Computed values

compound & space group & functional & mean Bader charge on rubidium atoms [e] & mean Bader charge on rhodium atoms [e] & mean Bader charge on oxygen atoms [e] \\
\hline
Rb8Rh3O8 & C2/m & r²SCAN+rVV10 & 0.82 & 0.68 & -1.07 \\